First-principles data

We ran r2SCAN+rVV10 on LiPtCl4 in C2/c and found that its mean electron effective mass is 17.00 electron masses.
We ran r2SCAN meta-GGA on BiCu₂NaO₄ in P4/nmm and found that its mean electron effective mass is 2.00 electron masses.
We ran r2SCAN meta-GGA on FrIn₅S₈ in C2/m and found that its mean electron effective mass is 0.21 electron masses.
When HgMg₆Se₃Te₄ in R3m is calculated with DFT-LDA, the mean electron effective mass is 0.11 electron masses.
When Br₄Cs₂I₂Sn in I4/mmm is calculated with r2SCAN+rVV10, the mean electron effective mass is 0.33 electron masses.
We ran r2SCAN meta-GGA on BiO₃Y in Pnma and found that its mean electron effective mass is 0.86 electron masses.
When ordered Cd₀.₂₅Zn₀.₇₅S₀.₅Se₀.₅ in Cm is calculated with HSE06 hybrid DFT, the mean electron effective mass is 0.15 electron masses.
When C₁₅H₁₃MnNO₅ in P1̄ is calculated with r2SCAN+rVV10, the mean electron effective mass is 3.70 electron masses.
We ran r2SCAN+rVV10 on Cl₂I₄PaRb₂ in C2/m and found that its mean electron effective mass is 8.10 electron masses.
When Cr₂O₈RbSc in P3̄m1 is calculated with r2SCAN meta-GGA, the mean electron effective mass is 1.90 electron masses.
When AlSb₃Sr₃ in Pnma is calculated with r2SCAN+rVV10, the mean electron effective mass is 0.36 electron masses.
When rock-salt SeSr is calculated with r2SCAN+rVV10, the mean electron effective mass is 0.39 electron masses.
We ran r2SCAN meta-GGA on TlAl3S5 in C2/m and found that its mean electron effective mass is 1.00 electron masses.
We ran GGA-PBEsol on NiAs-type MgTe in P63/mmc (+1.5% biaxial strain in the (0001) plane) and found that its mean electron effective mass is 0.28 electron masses.
We ran r2SCAN+rVV10 on C12H8N4S in C2/c and found that its mean electron effective mass is 7.30 electron masses.
When BaMgTe2 in R3m is calculated with TASK, the mean electron effective mass is 0.52 electron masses.